First-principles data

C3H7N9O [P21/c] / r2SCAN+rVV10 / distance to the convex hull 257 meV atom⁻¹ / cohesion energy 4.34 eV/atom / volumetric mass density 1.70 g/cm^3
Hf2MoO6 [P-1] / r2SCAN+U / distance to the convex hull 76 meV atom⁻¹ / volumetric mass density 9.06 g/cm^3 / ΔE<sub>f</sub> with SOC -3.204 eV/atom
trigonal O<sub>7</sub>Si<sub>2</sub>Tl<sub>6</sub> [P-3] / r2SCAN meta-GGA / distance to the convex hull 0.0 meV atom⁻¹ / cohesion energy 4.50 eV/atom / volumetric mass density 7.12 g/cm^3 / ΔE<sub>f</sub> with SOC -1.657 eV/atom
monoclinic BK<sub>3</sub>P<sub>2</sub> [C2/c] / r2SCAN+rVV10 / distance to the convex hull 0.0 meV atom⁻¹ / cohesion energy 3.24 eV/atom / volumetric mass density 1.86 g/cm^3 [expt.: BK3P2 (monoclinic): density 1.802 g/cm³ (single crystal, X-ray density)]
Pt(IO3)4 [P-1] / r2SCAN+rVV10 / distance to the convex hull 13 meV atom⁻¹ / cohesion energy 3.06 eV/atom / volumetric mass density 5.98 g/cm^3 / ΔE<sub>f</sub> with SOC -0.336 eV/atom
orthorhombic CsN<sub>3</sub>O<sub>4</sub> [Pca2<sub>1</sub>] / r2SCAN meta-GGA / distance to the convex hull 248 meV atom⁻¹ / cohesion energy 3.76 eV/atom / volumetric mass density 3.02 g/cm^3 [expt.: CsN3O4 (phase not stated): density 3.05 g/cm³]
monoclinic BiLaO<sub>2</sub>Se [P2<sub>1</sub>/m] / r2SCAN meta-GGA / distance to the convex hull 48 meV atom⁻¹ / cohesion energy 5.08 eV/atom / volumetric mass density 7.18 g/cm^3 / ΔE<sub>f</sub> with SOC -2.105 eV/atom
tetragonal Ag<sub>2</sub>Ba<sub>2</sub>F<sub>2</sub>STe [P4mm] / r2SCAN meta-GGA / distance to the convex hull 12 meV atom⁻¹ / cohesion energy 4.32 eV/atom / volumetric mass density 6.17 g/cm^3 / ΔE<sub>f</sub> with SOC -2.220 eV/atom
WMnAl [I4mm] / r2SCAN meta-GGA / distance to the convex hull 206 meV atom⁻¹ / cohesion energy 4.94 eV/atom / volumetric mass density 10.93 g/cm^3 / ΔE<sub>f</sub> with SOC -0.002 eV/atom / cohesive energy including spin-orbit coupling 4.81 eV/atom
NaTl2WF6 [C2/m] / r2SCAN+U / distance to the convex hull 0.0 meV atom⁻¹ / volumetric mass density 7.54 g/cm^3
orthorhombic AgC<sub>2</sub>Y<sub>4</sub> [Cmcm] / r2SCAN meta-GGA / distance to the convex hull 76 meV atom⁻¹ / cohesion energy 5.27 eV/atom / volumetric mass density 5.46 g/cm^3
AgCrO2F2 [P21/m] / r2SCAN+U / distance to the convex hull 95 meV atom⁻¹ / volumetric mass density 5.11 g/cm^3